Simulation summary

Within r2SCAN shifted to the HSE06 gap, Be2Si2AsP3 (C2) is found to have a refractive index at 39° from [001] at a wavelength of 589 nm of 3.16, a refractive index for 589 nm light polarised parallel to the b-axis of 3.17 and a refractive index n at 12° from [100] (λ = 589 nm) of 3.19. Within hybrid DFT (HSE06), Cu2HgSnTe2S2 (C2) is found to have a calculated minimum direct energy gap of 0.56 eV, a calculated band gap with SOC of 0.47 eV and a calculated minimum direct band gap with spin-orbit coupling of 0.47 eV. Li2EuScF8 (I-4) was studied in DFT (r2SCAN), where its energy above hull (E_hull) equals 7 meV per atom, its E_coh equals 5.17 eV per atom and its density equals 4.40 g cm⁻³. Pd4AuIn (C2/m) was studied in DFT (r2SCAN), where its imaginary part of the dielectric constant due to interband transitions at 3 eV equals 10 and its imaginary part of the dielectric constant due to interband transitions at 5 eV equals 5.2. A nitrogen atom occupying an oxygen lattice site (site 1 of 3) in divanadium pentoxide (Fdd2) (10% N) was studied in DFT (r2SCAN) (remark: doubtful: the cells may differ in a second way, such as a distortion that only some of them made, so their differences needn't come from the stated change), where its volumetric strain based on volume per atom equals -4.777 %. Within PET-OMat-S (machine-learned potential), Ta4WRe (P4/mmm) is found to have a B_0 of 229 GPa. Within DFT (r2SCAN), BaRuAuP (P4/nmm) is found to have a partial DOS of Ba 5d states at E_F per eV and Ba atom of 0.40, a partial DOS of Ru 4d states at E_F per eV and Ru atom of 0.42, a partial DOS of Au 5d states at E_F per eV and Au atom of 0.048 and a partial DOS of P 3p states at E_F per eV and P atom of 0.16. Within DFT (r2SCAN), Sr2Pt3AgSi4 (P-4m2) is found to have an elastic shear modulus of 50.1 GPa, a modulus of elasticity in tension of 132 GPa, a Poisson's ratio of 0.31, a density of 8.71 g cm⁻³, a bulk modulus −V(∂P/∂V) of 118 GPa and an elastic anisotropy index Aᵁ of 0.40. Within hybrid DFT (HSE06), the (010) surface plane of BiMgO(AsO4) (P-1) (O-terminated, with As beneath, from the bulk band edges) is found to have a VBM depth below vacuum of 8.58 eV. Within PBEsol+DMFT at 600 K, SrMn2F6 (P-31m) is found to have a magnetic-ion share of the DMFT DOS at the gap edge where that share is smaller (0 if gapless or if a wide band sets the gap) of 0.00 %. Within hybrid DFT (HSE06), interstitial Bi in Bi2(SeO3)3 (P21/c) (remark: further charges may be stable) is found to have an ε(3+/+) − E_v of 2.61 eV, an E_c − ε(3+/+) of 2.17 eV, an ε(+/−) − E_v of 2.92 eV, an E_c − ε(+/−) of 1.86 eV, an ε(−/2−) − E_v of 3.82 eV and an E_c − ε(−/2−) of 0.95 eV. Ag2Zn5Al (I4/mmm) was studied in hybrid DFT (HSE06), where its electronic DOS in a window of about ±0.2 eV centered on the Fermi energy equals 0.272 states/eV per atom. a tetragonal zirconium trialuminide (001)/rhombohedral NaHoS2(10-14) junction was studied in r2SCAN+rVV10 (remark: this method failed a lab check: work of separation), where its ideal work of separation equals 1.61 J m⁻². ZrTi2AgN (P4/mmm) was studied in DFT (r2SCAN), where its 2p orbital population per N atom (occupied states) equals 4.2 and its centroid of the occupied N 2p PDOS (E_F = 0) equals -5.18 eV. Within r2SCAN+rVV10 with HSE06 band edges, barium on the zirconium site in GdFeO3-type barium zirconium trisulfide (in the growth that favours it most) (remark: further charges may be stable) is found to have a formation energy (E_F = E_g/2) of 2.74 eV. Within hybrid DFT (HSE06), the silicon–lutetium complex (Si(Hf)–Lu(Hf)) in m-hafnium(IV) oxide (remark: some electrons of Lu_Hf–Si_Hf(-2) may be the host's own) is found to have a net magnetic moment of the defect with charge -2 of 1 μ_B.